| Crystal | Symmetry | Method | Result |
|---|---|---|---|
| CsCl-type RhGa | - | r2SCAN meta-GGA | 4d-projected local density of states at the Fermi level per eV per rhodium atom 0.37; 4s-projected local density of states at the Fermi level per eV per gallium atom 0.055; 4p-projected local density of states at the Fermi level per eV per gallium atom 0.14 |
| Sc4Mg3Pd | No. 123 | r2SCAN meta-GGA | 3d-projected local density of states at the Fermi level per eV per scandium atom 0.96; 4d-projected local density of states at the Fermi level per eV per palladium atom 0.15 |
| V4Si2CN | P-3m1 | r2SCAN meta-GGA | 3d-projected local density of states at the Fermi level per eV per vanadium atom 1.14; 3p-projected local density of states at the Fermi level per eV per silicon atom 0.19; 2p-projected local density of states at the Fermi level per eV per carbon atom 0.047; 2p-projected local density of states at the Fermi level per eV per nitrogen atom 0.097 |
| CuAl | No. 191 | r2SCAN meta-GGA | 3d-projected local density of states at the Fermi level per eV per copper atom 0.11; 3p-projected local density of states at the Fermi level per eV per aluminum atom 0.36 |